Calculated properties

| Formula | Space group | Case | Method | Remark | Result |
|---|---|---|---|---|---|
| Cu2Pd9Hf | P4/mmm | - | r²SCAN | - | electric field gradient V_zz at Hf -3.20 ×10²¹ V/m²; asymmetry parameter η of the Hf EFG tensor 0.00; magnitude of e²qQ/h at the Hf site 261 MHz; highest ν_NQR(Hf) 55.8 MHz; electric field gradient V_zz at Cu 0.04 ×10²¹ V/m²; asymmetry parameter η of the Cu EFG tensor 0.00 |
| K2MnP2O8 | P-3 | - | r2SCAN+U | - | mean local plus induced spin moment per Mn atom 3 Bohr magnetons |
| Al2CuAgO4 | P-6m2 | -3.6% equibiaxial strain in (0001), other strain components zero | r²SCAN | without LO-TO splitting | highest phonon wavenumber at q = 0 (without LO–TO splitting) 894 cm^-1 |
| Ga4ZnRh3La2 | P-4m2 | - | r²SCAN | - | 3d-projected electron count per Zn site in the occupied bands 9.9; centroid of the occupied Zn 3d PDOS (E_F = 0) -7.57 eV; 4s-projected electron count per Ga site in the occupied bands 1.2; centroid of the occupied Ga 4s PDOS (E_F = 0) -6.77 eV; 4p-projected electron count per Ga site in the occupied bands 2.1; centroid of the occupied Ga 4p PDOS (E_F = 0) -2.81 eV |
| elpasolite CrKRb2F6 | - | - | r2SCAN with spin–orbit coupling | - | spin magnetisation 0.20 T |
| Mg6NiPtPd4 | I4/mmm | +0.8% uniaxial strain along [001] | rMS-RPBEl | - | density of electronic states g(E) within roughly 0.4 eV on either side of the Fermi level 0.292 states/eV per atom |
| Tl2SeCl2Br4 | I4/m | (101) surface, film 5.8 angstroms in thickness | r²SCAN | doubtful: it includes the strain energy of another functional's geometry | surface energy per unit area 0.06 J m-2 |
| VCrF5 | C2/c | - | r2SCAN+U | - | 3d-projected electron count per Cr site in the occupied bands 4.2; chromium 3d band centre (filled states only, valence band top at zero) -1.51 eV; 3d-projected electron count per V site in the occupied bands 2.9; vanadium 3d band centre (filled states only, valence band top at zero) -3.57 eV; 2p-projected electron count per F site in the occupied bands 5.6; fluorine 2p band centre (filled states only, valence band top at zero) -6.20 eV |
| PdBaF4 | I4/mcm | - | r²SCAN | - | α_e 6.63; average LO phonon energy 33 meV |
| HfTi6In | Amm2 | - | r²SCAN | - | d(log moment)/d(log volume) 3.89; B 102 GPa |
| TaHfSi2C4 | P3m1 | - | MACE-MPA-0 (machine-learned potential) | - | lowest ω_opt(Γ) (< 0 if imaginary) 49.24 cm^-1 |
| SiAs4Se8 | F-43m | antisite Si on the As sublattice | r2SCAN+rVV10 with HSE06 band edges | - | ZPL (h⁺ capture at q = -1) 0.78 eV; reorganisation energy λ for hole capture by a centre of charge -1 0.24 eV; average vibrational quantum for hole capture by a center of charge -1 23 meV; Huang–Rhys factor (lower bound) for hole capture in the -1 charge state 10.2; ΔE_b (classical, nonradiative hole capture, q = -1) 0.31 eV; emission peak energy for radiative hole capture in charge state -1 0.55 eV |
| Al2GaN3 | Cc | missing Ga atom | r2SCAN with HSE06 band edges | - | triple acceptor level (2-/3-) above E_v 3.30 eV; triple acceptor level (2-/3-) below E_c 1.26 eV |
| SrZnSnP2O8 | P-1 | - | r²SCAN | - | mean atoms-in-molecules (AIM) basin volume for Sr 17.6 Å^3; mean atoms-in-molecules (AIM) basin volume for Zn 11.3 Å^3; mean atoms-in-molecules (AIM) basin volume for Sn 22.1 Å^3; mean atoms-in-molecules (AIM) basin volume for P 2.8 Å^3; mean atoms-in-molecules (AIM) basin volume for O 16.2 Å^3 |
| TiMnMgS4 | Imma | - | r²SCAN | - | N_3d(E_F) of Mn in states/(eV·Mn atom) 0.24; N_3d(E_F) of Ti in states/(eV·Ti atom) 0.60; N_3p(E_F) of S in states/(eV·S atom) 0.14 |
| orthorhombic lanthanum gallium oxide | Pnma | (121) surface | r2SCAN+rVV10 | about 0.5 eV less on a face of like energy | VBM depth below vacuum (semi-local functional) 6.81 eV; semilocal electron affinity χ = E_vac − E_C 2.38 eV |
| RhLaBa3O6 | R-3c | - | HSE06 | - | ion-clamped dielectric constant 4.41; refraction index 2.10; birefringence 0.126; normal-incidence reflectivity from ε_∞ 0.126; high-frequency polarizability α_∞ 23.4 Å³ per formula unit |
| ZnIn2GeAs4 | I-42m | on the lattice of ZnIn2SnAs4 | PBEsol0 | - | calculated band-gap energy 0.97 eV |
| InSrO6I | P312 | - | PBEsol | - | static dielectric constant ε_0 9.6 |
| SnPd3Ca2Ge4 | P-4m2 | - | r²SCAN | - | mean atomic volume 19.7 Å^3/atom |
| Ni3AgIn4 | P4/mmm | P4/mmm order with 33% unlike pairs | PBEsol | - | density of electronic states g(E) within roughly 0.4 eV on either side of the Fermi level 0.419 states/eV per atom; energy per atom referenced to the Im-3m atomic arrangement -28.70 meV atom⁻¹ |
| Ca2ZnWN4 | Pmn21 | electrons | HSE06 with spin–orbit coupling | - | thermoelectric power (TEP) at 600 K with doping of 1e+18 per cubic centimetre -675 μV/K; thermoelectric power (TEP) at 600 K with doping of 1e+19 per cubic centimetre -476 μV/K; thermoelectric power (TEP) at 600 K with doping of 1e+20 per cubic centimetre -278 μV/K; thermoelectric power (TEP) at 600 K with doping of 1e+21 per cubic centimetre -90 μV/K |
| WMo6 | I4/mmm | - | r²SCAN | - | calculated band-gap energy 0.00 eV |
| B1 baria | - | O 1s | HSE06 | - | core-level binding energy referenced to the VBM 525.76 eV |
| AlGa12InN14 | Pmm2 | temperature: 300, bands: hse06, carriers: holes, doping: 19 | AMSET (r2SCAN's bands fitted to HSE06's, with spin-orbit coupling) | - | thermoelectric power from AMSET for 10¹⁹ holes/cm³ at 300 K 259 μV/K |
| V3OF7 | C2221 | - | r2SCAN+U shifted to the HSE06 gap | - | calculated onset energy in excess of the band gap E_g 0.02 eV; direct absorption edge (α = 10 μm⁻¹) 2.78 eV; direct contribution to the absorption coefficient at 589 nm 0.00 per μm; ideal solar cell efficiency η (thickness L = 0.5 μm, direct absorption) 8.3 % |
| La5GaSn2 | I4/mcm | - | r²SCAN | - | electric field gradient V_zz at Ga 8.76 ×10²¹ V/m²; asymmetry parameter η of the Ga EFG tensor 0.00; magnitude of e²qQ/h at the Ga site 36.2 MHz; highest ν_NQR(Ga) 18.1 MHz; electric field gradient V_zz at Sn 8.80 ×10²¹ V/m²; asymmetry parameter η of the Sn EFG tensor 0.87 |
| FeP3 | P-1 | - | r²SCAN | - | average Fe Bader charge 0.38 e; average P Bader charge -0.13 e |
| In3V2Ti4N3 | C2/c | - | r²SCAN | - | formation energy -1.05 eV/atom |
| PaPb3Li2S6 | C2/m | - | r2SCAN shifted to the HSE06 gap | - | calculated onset energy in excess of the band gap E_g 0.37 eV; direct absorption edge (α = 10 μm⁻¹) 4.33 eV; direct contribution to the absorption coefficient at 589 nm 0.00 per μm; ideal solar cell efficiency η (thickness L = 0.5 μm, direct absorption) 9.0 % |
| GaAg2BiS4 | I-4 | - | LDA | - | formation energy -0.37 eV/atom |
| Pb2AgCuNi4 | P21/m | SL with (m, n) = (2, 2) | r²SCAN | - | formation energy 0.20 eV/atom |